Simulation summary

compound & space group & theory & result \\
\hline
Ag3FeO8V2 & C2/c, No. 15 & r2SCAN+U & mean on site force constant (Ag) 49 N/m; mean on site force constant (Fe) 207 N/m; mean on site force constant (V) 701 N/m; mean on site force constant (O) 214 N/m \\
Ca2HfS5Zn & Cmc21, No. 36 & DFT-r2SCAN & mean on site force constant (Ca) 67 N/m; mean on site force constant (Zn) 113 N/m; mean on site force constant (Hf) 168 N/m; mean on site force constant (S) 119 N/m \\
Cr2F5 & C2/c, No. 15 & r2SCAN+U & mean on site force constant (Cr) 340 N/m; mean on site force constant (F) 142 N/m \\
Lu5Y3O12 & I212121 & DFT-r2SCAN & mean on site force constant (Lu) 261 N/m; mean on site force constant (Y) 250 N/m; mean on site force constant (O) 175 N/m \\